crystal; space group; theory; result
ScFeZn4; F-43m, no. 216; DFT (r2SCAN); "Sc 3d contribution to N(EF) in states per eV per Sc atom 0.58; Fe 3d contribution to N(EF) in states per eV per Fe atom 1.24; Zn 3d contribution to N(EF) in states per eV per Zn atom 0.009"
MgZrAs; P4/nmm, no. 129; DFT (r2SCAN); "Zr 4d contribution to N(EF) in states per eV per Zr atom 0.99; As 4s contribution to N(EF) in states per eV per As atom 0.010; As 4p contribution to N(EF) in states per eV per As atom 0.16"
Zr2Co2Ga; C2/c; DFT (r2SCAN); "Zr 4d contribution to N(EF) in states per eV per Zr atom 0.70; Co 3d contribution to N(EF) in states per eV per Co atom 0.38; Ga 4s contribution to N(EF) in states per eV per Ga atom 0.029; Ga 4p contribution to N(EF) in states per eV per Ga atom 0.25"
Ca2Cu3Ga5; Ibam, no. 72; DFT (r2SCAN); "Ca 3d contribution to N(EF) in states per eV per Ca atom 0.34; Cu 3d contribution to N(EF) in states per eV per Cu atom 0.099; Ga 4s contribution to N(EF) in states per eV per Ga atom 0.041; Ga 4p contribution to N(EF) in states per eV per Ga atom 0.39"
Nb2Rh5Si; Pbam, no. 55; DFT (r2SCAN); "Nb 4d contribution to N(EF) in states per eV per Nb atom 1.48; Rh 4d contribution to N(EF) in states per eV per Rh atom 0.50; Si 3p contribution to N(EF) in states per eV per Si atom 0.18"
Pd9Si2Sb; P4/mmm, no. 123; DFT (r2SCAN); "Pd 4d contribution to N(EF) in states per eV per Pd atom 0.22; Si 3p contribution to N(EF) in states per eV per Si atom 0.26; Sb 5s contribution to N(EF) in states per eV per Sb atom 0.054; Sb 5p contribution to N(EF) in states per eV per Sb atom 0.55"
Tb4Mg3Co2; P2/m, no. 10; DFT (r2SCAN); "Tb 5d contribution to N(EF) in states per eV per Tb atom 0.89; Co 3d contribution to N(EF) in states per eV per Co atom 0.41"
Pd5Pt5Cu2; C2/m, no. 12; DFT (r2SCAN); "Pd 4d contribution to N(EF) in states per eV per Pd atom 1.20; Pt 5d contribution to N(EF) in states per eV per Pt atom 1.39; Cu 3d contribution to N(EF) in states per eV per Cu atom 0.31"
Cu3Au8Ga2; P2/m; DFT (r2SCAN); "Cu 3d contribution to N(EF) in states per eV per Cu atom 0.097; Au 5d contribution to N(EF) in states per eV per Au atom 0.13; Ga 4s contribution to N(EF) in states per eV per Ga atom 0.11; Ga 4p contribution to N(EF) in states per eV per Ga atom 0.49"
Ti2PtAuAl2; P-6m2, no. 187; DFT (r2SCAN); "Ti 3d contribution to N(EF) in states per eV per Ti atom 0.83; Pt 5d contribution to N(EF) in states per eV per Pt atom 0.20; Au 5d contribution to N(EF) in states per eV per Au atom 0.093; Al 3p contribution to N(EF) in states per eV per Al atom 0.21"
Pd4Au5Zn2; P2/m, no. 10; DFT (r2SCAN); "Pd 4d contribution to N(EF) in states per eV per Pd atom 0.22; Au 5d contribution to N(EF) in states per eV per Au atom 0.091; Zn 3d contribution to N(EF) in states per eV per Zn atom 0.005"
Ru2GaSn; Fm-3m, no. 225; DFT (r2SCAN); "Ru 4d contribution to N(EF) in states per eV per Ru atom 0.45; Ga 4s contribution to N(EF) in states per eV per Ga atom 0.026; Ga 4p contribution to N(EF) in states per eV per Ga atom 0.099; Sn 5s contribution to N(EF) in states per eV per Sn atom 0.022; Sn 5p contribution to N(EF) in states per eV per Sn atom 0.098"
Ti4Cr2C3P3; C2/c, no. 15; DFT (r2SCAN); "Ti 3d contribution to N(EF) in states per eV per Ti atom 0.70; Cr 3d contribution to N(EF) in states per eV per Cr atom 0.81; C 2p contribution to N(EF) in states per eV per C atom 0.052; P 3p contribution to N(EF) in states per eV per P atom 0.064"
CaRuIn4; Pmma, no. 51; DFT (r2SCAN); "Ca 3d contribution to N(EF) in states per eV per Ca atom 0.32; Ru 4d contribution to N(EF) in states per eV per Ru atom 1.06; In 5s contribution to N(EF) in states per eV per In atom 0.037; In 5p contribution to N(EF) in states per eV per In atom 0.46"
Sc3Zn9Ga2; Immm, no. 71; DFT (r2SCAN); "Sc 3d contribution to N(EF) in states per eV per Sc atom 1.03; Zn 3d contribution to N(EF) in states per eV per Zn atom 0.012; Ga 4s contribution to N(EF) in states per eV per Ga atom 0.033; Ga 4p contribution to N(EF) in states per eV per Ga atom 0.33"
Ag2AuF; R3m, no. 160; DFT (r2SCAN); "Ag 4d contribution to N(EF) in states per eV per Ag atom 0.033; Au 5d contribution to N(EF) in states per eV per Au atom 0.081; F 2p contribution to N(EF) in states per eV per F atom 0.046"
Ag3HfCl8; C222, no. 21; r2SCAN+rVV10; "Ag 4d contribution to N(EF) in states per eV per Ag atom 0.63; Hf 5d contribution to N(EF) in states per eV per Hf atom 0.039; Cl 3p contribution to N(EF) in states per eV per Cl atom 0.29"
NiPtGe2; Pmn21, no. 31; DFT (r2SCAN); "Ni 3d contribution to N(EF) in states per eV per Ni atom 0.41; Pt 5d contribution to N(EF) in states per eV per Pt atom 0.19; Ge 4s contribution to N(EF) in states per eV per Ge atom 0.072; Ge 4p contribution to N(EF) in states per eV per Ge atom 0.19"
CoRh6Ir5; Immm; DFT (r2SCAN); "Co 3d contribution to N(EF) in states per eV per Co atom 1.16; Rh 4d contribution to N(EF) in states per eV per Rh atom 0.94; Ir 5d contribution to N(EF) in states per eV per Ir atom 1.06"
Y6CoSe5; C2/m, no. 12; DFT (r2SCAN); "Y 4d contribution to N(EF) in states per eV per Y atom 0.58; Co 3d contribution to N(EF) in states per eV per Co atom 0.13; Se 4p contribution to N(EF) in states per eV per Se atom 0.045"
PbCr5Se8; C2/m; DFT (r2SCAN); "Pb 6s contribution to N(EF) in states per eV per Pb atom 0.021; Pb 6p contribution to N(EF) in states per eV per Pb atom 0.33; Cr 3d contribution to N(EF) in states per eV per Cr atom 0.29; Se 4p contribution to N(EF) in states per eV per Se atom 0.079"
Ba2SrIn2; C2/m; DFT (r2SCAN); "Ba 5d contribution to N(EF) in states per eV per Ba atom 0.48; Sr 4d contribution to N(EF) in states per eV per Sr atom 0.55; In 5s contribution to N(EF) in states per eV per In atom 0.028; In 5p contribution to N(EF) in states per eV per In atom 0.63"
La6As3SeS2; C2/m, no. 12; r2SCAN+rVV10; "La 5d contribution to N(EF) in states per eV per La atom 0.56; La 4f contribution to N(EF) in states per eV per La atom 0.10; As 4s contribution to N(EF) in states per eV per As atom 0.001; As 4p contribution to N(EF) in states per eV per As atom 0.074; Se 4p contribution to N(EF) in states per eV per Se atom 0.059; S 3p contribution to N(EF) in states per eV per S atom 0.051"
YbPdGa; Pnma, no. 62; DFT (r2SCAN); "Yb 5d contribution to N(EF) in states per eV per Yb atom 0.51; Yb 4f contribution to N(EF) in states per eV per Yb atom 1.23; Pd 4d contribution to N(EF) in states per eV per Pd atom 0.21; Ga 4s contribution to N(EF) in states per eV per Ga atom 0.042; Ga 4p contribution to N(EF) in states per eV per Ga atom 0.72"